DFT results

At the r2SCAN+rVV10 level, a Sn substitutional on Li (Sn_Li) in α-Li2O (1 in 16) shows a substitution energy of 6.23 eV.
According to hybrid DFT (HSE06), an Al substitutional on Sn (Al_Sn) in paolovite (SnPd2) (1 in 8) has a substitution energy of -0.80 eV.